With r2SCAN with HSE06 band edges, we obtain for tungsten disilicide/InGaAs2(001) (remark: this method failed a lab check: a barrier's change between two contacts on one III–V crystal; this method failed a lab check: a barrier's change between two nitrides or other such compounds on Si or Ge) an n-type Schottky barrier of -0.0250 eV and a p-type Schottky barrier of 0.544 eV.
Calculations on a SrAgP(0001)/silicon(111) stack, lattice match 2 with r2SCAN+rVV10 with HSE06 band edges yield a valence band offset Ev(SrAgP) − Ev(Si) of 0.308 eV and a conduction band offset Ec(SrAgP) − Ec(Si) of 0.135 eV.
With HSE, we obtain for Hf3ZrSe8 (C2/m) a calculated smallest direct gap of 0.649 eV.
With r²SCAN, we obtain for the (021) surface of Mg5In2 (Ibam) (ending in Mg over Mg and MgIn2) a work function of 3.93 eV.
With r²SCAN, we obtain for a defect pair of a Zn dopant on a Sn site and an Al dopant on a Sn site in rutile stannic oxide (P4_2/mnm) a lowest energy found at a separation of 4.76 Å relative to the nearest-neighbor pair (charge state -3) of -0.25 eV.
With rev-vdW-DF2, we obtain for hexagonal PdCaP (P6_3/mmc) an E_f of -1.04 eV atom⁻¹.
With r2SCAN+rVV10, we obtain for a film of Ti3O(10-11) on rubidium tetrafluoroaluminate (001) (remark: this method failed a lab check: work of separation) an ideal work of separation (W_sep) of 0.265 J m⁻².
With LDA, we obtain for a Ge dopant on a Sb site (site 1 of 2) in cubic CoMnSb (Fm-3m) (on 1 of 8 sublattice sites) a near-Fermi-level density of states (DOS, window half-width ≈ 0.4 eV) of 0.527 states/eV per atom, a spin polarization near EF of 8.98 %, a total magnetic moment per cell of 28.98 Bohr magnetons and a largest single-site spin moment (m_max) of 3.347 Bohr magnetons.